## Al3UMo4O20 [P-1], (10-1) surface, on: anion
r²SCAN+U results
energy of adsorption Ead of H bound to an anion: -2.92 eV